formula	symmetry	experiment	theory	longitudinal velocity of sound [km s⁻¹]	shear sound velocity [km s⁻¹]	TD [K]
monoclinic GaTe	C2/m	Debye temperature = 158 K (monoclinic)	vdW-DF2	2.63	1.51	145
shandite Co3Sn2S2	-	-	optB86b-vdW	5.13	2.89	384